First-principles data

r²SCAN and HSE06 run on CuLu2B4O10 (P21/c) finished: ion-clamped dielectric constant = 3.48, ionic dielectric constant = 6.50, optical refractive index = 1.87, birefringence Δn = 0.053, normal-incidence reflectivity from ε∞ = 0.091, electronic polarisability = 16.2 Å³ per formula unit
r2SCAN meta-GGA run on zirconium nitride (Zr4N5) (I4/m) finished: elastic constant C16 = -14.7 GPa